Q: What does DFT-r2SCAN give for BaTbPuO6 [P-31c, No. 163] (remark: 4f levels left out)?
A: The E_above_hull is 65 meV atom⁻¹, the mass per unit volume is 6.64 g/cc and the M_tot (excl. 4f) is 1 μB per formula unit.